YBr3 in R-3 by HSE06+D3 => volume of the unit cell (hexagonal axes) 873.7 Å³, number of atoms in the cell 24
epsilon-InSe by r²SCAN+rVV10 => unit cell volume (Z = 4) 235.5 Å³, volume per atom 29.44 Å³
Li2OsIr3 in P63/mmc by r²SCAN => unit cell volume 165.5 Å³, number of atoms in the cell 12, volume per atom 13.79 Å³
Cu2As2TeSe in Pmn2_1 by r²SCAN => unit-cell volume 276.1 Å³, number of formula units Z 2
SnNb2O6 in C2/c by B3LYP => volume of the unit cell 484.9 Å³, number of atoms in the cell 36, volume per atom 13.47 Å³
CuAlCr4S8 in F-43m by r²SCAN => unit cell volume 981.1 Å³, number of formula units Z 4
Ca2MgN2 in Cc by r²SCAN => unit cell volume 322.3 Å³, number of formula units Z 4, volume per atom 16.11 Å³
orthorhombic Cr7C3 by r²SCAN+D3 => cell volume (40 atoms) 367.2 Å³